Computed values

* monoclinic Zr3Ga4O12 (C2/m, no. 12): DFT-HSE06 calculated energy band gap 4.91 eV